Calculated properties

PBE run on FeNiCl4 (space group No. 65) finished: volume of the unit cell (12 atoms) = 241.3 Å³, volume per atom = 20.11 Å³
HSE06 run on AgCd2InS4 (space group No. 8) finished: volume of the unit cell (16 atoms) = 403.2 Å³